At the r²SCAN level, Lu4HfTl3 (#140) shows a net magnetic moment of 0.6 μB/formula unit.

At the r2SCAN+rVV10 level, Ge2S4F (P2) shows a net magnetic moment of 0.00 μB/formula unit.

At the TM level, V2Mn3Al (Cmmm) (remark: doubtful) shows a net magnetic moment of 2.41 μB/formula unit.

According to r²SCAN, YAg2 (I4/mmm) has a net magnetic moment of 0.00 μB/formula unit.

At the r²SCAN level, Na11Pd2Au7 (Cm) shows a net magnetic moment of 0.00 μB/formula unit.

At the revPBE level, K2Mn(SO4)2·2H2O (#2) (remark: it relaxed far from the starting structure; in its own antiferromagnetic order) shows a net magnetic moment of 0.00 μB/formula unit.

According to r2SCAN+rVV10, RbNaSnF6 (Pbcn) has a net magnetic moment of 0.00 μB/formula unit.

At the AM05+U level, CaFeF4 (#140) (remark: other calculations of this phase find no net moment) shows a net magnetic moment of 4.00 μB/formula unit.

At the SOGGA level, CoPt7Si2 (#139) (remark: another spin order may be lower) shows a net magnetic moment of 2.78 μB/formula unit.

According to HSEsol, BaLu2Te4 (#62) has a net magnetic moment of 0.00 μB/formula unit.

At the r²SCAN level, PrZrN2 (R-3m) (remark: 4f moments left out) shows a net magnetic moment of 0.00 μB/formula unit.

According to r²SCAN, Sr3Zn2Al2 (#71) has a net magnetic moment of 0.00 μB/formula unit.